First-principles data

crystal & symmetry & functional & result \\
\hline
PbGeSiN4 & Pm & DFT-PBE & conventional cell volume 191.5 Å³; number of atoms in the cell 14; volume per atom 13.68 Å³ \\
BaSrZrO4 & Pbcm & DFT (r2SCAN) & conventional cell volume 453.6 Å³; number of formula units Z 4; volume per atom 16.20 Å³ \\
GaB4As3P2 & R3m & DFT (r2SCAN) & conventional cell volume (hexagonal axes) 432.2 Å³; number of atoms in the cell 30 \\
Co3CuInSb & P3m1 & vdW-DF-cx & conventional cell volume 82.57 Å³; number of atoms in the cell 6 \\
KSc2Cl6 & P-31m & DFT (r2SCAN) & conventional cell volume 257.7 Å³; number of atoms in the cell 9 \\
In2Al5As4Bi3 & R3m & DFT (r2SCAN) & conventional cell volume (hexagonal axes) 1186 Å³; number of formula units Z 3; volume per atom 28.25 Å³ \\
KTlBr2 & R-3m & hybrid DFT (HSE06) & conventional cell volume (hexagonal axes) 454.7 Å³; number of formula units Z 3; volume per atom 37.89 Å³ \\
MnGa4 & Im-3m & PET-OMat-S (machine-learned potential) & conventional cell volume 176.6 Å³; number of atoms in the cell 10; volume per atom 17.66 Å³ \\
KZnP & P4/nmm & DFT-PBEsol & conventional cell volume 131.3 Å³; number of atoms in the cell 6 \\
BeZnPbTe3 & Cc & DFT-PBEsol & conventional cell volume 697.8 Å³; number of formula units Z 4; volume per atom 29.07 Å³ \\
Au3Sb2 & R-3m & DFT-PBEsol & conventional cell volume (hexagonal axes) 328.1 Å³; number of formula units Z 3 \\
Hg2Zn3Se3Te2 & Cm & PET-OMat-S (machine-learned potential) & conventional cell volume 571.9 Å³; number of formula units Z 2 \\